First-principles data

Formula & Symmetry & Functional & Result & observed \\
\hline
orthorhombic CsPu$_{2}$Cl$_{7}$ & Cmmm & r2SCAN+rVV10 shifted to the HSE06 gap & index of refraction along a at a wavelength of 589 nm 1.73; refractive index along the b axis at 589 nm 1.74; index of refraction along c at a wavelength of 589 nm 1.71 & CsPu2Cl7 (phase not stated): refractive index = 1.85 (at 589 nm) \\
triclinic CuReF$_{6}$ & P$\bar{1}$ & r2SCAN shifted to the HSE06 gap & index of refraction at 589 nm for polarization perpendicular to the ac-plane 1.69; RI at 589 nm (vibration direction 38° from a) 3.14; principal index of refraction at λ = 589 nm with vibration direction 39° from c 3.94 & - \\